r2SCAN+rVV10 predicts that Cs4Ge3Br10 (I4/mmm) has a centre of gravity of the occupied Br 4p states with respect to the top of the valence band of -3.17 eV.
r2SCAN shifted to the HSE06 gap predicts that CaYCuS3 (Pnma) has a static refractive index n(0) of 2.46, an ε$_{inf}$ of 6.05, an index of refraction at 589 nm of 2.62, an optical birefringence (λ → ∞) of 0.056, a Δn at 589 nm of 0.050 and an E$_{onset}$ (direct absorption, α = 1/μm) of 2.82 eV.
r2SCAN+D3 gives glassy As$_{49}$Se$_{31.9}$Te$_{10.1}$Ga$_9$ (remark: a learned potential made the glass) an energy of formation (E$_{form}$) of -0.063 eV atom⁻¹.
r2SCAN meta-GGA predicts that tetragonal MoMnPt$_{14}$ (P4/mmm) has a volume of 15.2 Å³ per atom.
r2SCAN meta-GGA gives hexagonal ScAg$_3$Zn$_2$ (P6$_3$/mmc) an unscreened Drude plasma energy of 5.63 eV, a minimum Drude plasma frequency over polarization directions of 5.39 eV, a lowest-energy plasmon of 10.61 eV, a plasmonic FOM (−Re ε/Im ε) at 633 nm of 1.0, a solar energy absorption of an opaque layer of 30 % and a visible transmittance T$_{vis}$ at a film thickness of 10 nm of 42 %.
r2SCAN meta-GGA predicts that rhombohedral VFe$_4$AlSi$_2$ (R$\bar{3}$m) has a position of the strongest Raman peak of 385 cm^-1, a strongest Raman peak area as % of total spectral area of 54, a scattering efficiency of the strongest Raman-active phonon of 8900 ×10⁻⁹ per cm per sr, a total Raman efficiency S$_{tot}$ of 16000 ×10⁻⁹ per cm per sr and a mean optical dielectric constant of 29.33.
r2SCAN meta-GGA predicts that orthorhombic CaLa$_2$Mg$_2$ (Cmcm) has a μ$_{0M}$ of 0.060 T and a spin polarization P at the Fermi energy of -6 %.
r2SCAN+rVV10 predicts that MgGeO3 (P21/m) (at 600 K) has a cubic force at classical thermal amplitudes (% of harmonic) of 21, a four-phonon scattering as a percentage of all scattering of heat-carrying phonons of 12 and a percentage contribution of tunneling to thermal conductivity of 6.
r2SCAN+rVV10 with HSE06 band edges gives N vacancy in C14H8Cu2N6O (C2/c) (site 8f at 0.13 0.18 0.13, in equilibrium with the phases into which the crystal would decompose) a defect formation energy ΔH$_D$,q (q = -1, E$_F$ = E$_V$) of 2.58 eV.
r2SCAN meta-GGA predicts that Zr$_2$Ga deposited on aluminum arsenide (001) has an interface energy of 0.20 J/m².
HSE06 hybrid DFT predicts that B replacing Si (B$_{Si}$) in glassy La$_{18.18}$O$_{63.64}$Si$_{18.18}$ (remark: this method missed its lab check; a learned potential made the glass) has a 1σ site-to-site variation in the vertical trap level above E$_V$, charge state change 0 to -1 of 0.29 eV.
r2SCAN meta-GGA gives orthorhombic In$_2$SnO$_5$ (Cmcm) an rms displacement of In along the a axis at 298 K of 0.067 Å, a u$_{rms}$(In) along b at 298 K of 0.064 Å, a u$_{rms}$,∥c(In, 298 K) of 0.069 Å, an rms displacement of Sn along the a axis at 298 K of 0.066 Å, a u$_{rms}$(Sn) along b at 298 K of 0.062 Å and a u$_{rms}$,∥c(Sn, 298 K) of 0.056 Å.